Computed values

[r²SCAN+rVV10] CsAcCdTe3 (space group Cmcm): energy above hull (E_hull) = 0.0 meV/atom, atomisation energy per atom = 3.62 eV atom⁻¹, calculated density = 5.74 g/cm3, ΔE_f with SOC = -1.368 eV atom⁻¹